Computed values

r²SCAN + spin-orbit coupling gives ordered Mg0.25Zn0.75Te (I-42m) an intrinsic Seebeck coefficient along the a axis at 900 K of -580 μV/K and an intrinsic c-axis thermopower at 900 K of -506 μV/K. HSE06 + spin-orbit coupling predicts that Ca3Ir(CN)3 (P6_3/m) has an intrinsic Seebeck coefficient along the a axis at 900 K of -618 μV/K and an intrinsic c-axis thermopower at 900 K of -426 μV/K.